1. vacancy-ordered double perovskite potassium hexachlorotitanate: DFT-PBE calculated density 2.22 g/cc, formation energy with respect to competing phases -25 meV per atom, crystal binding energy relative to isolated atoms 3.57 eV per atom; vs measured: density = 2.4 g/cm³ (298 K)
2. orthorhombic VAg2LiO4 in Pmn2_1: r2SCAN+rVV10 calculated density 5.43 g/cc, formation energy with respect to competing phases 26 meV per atom, crystal binding energy relative to isolated atoms 4.72 eV per atom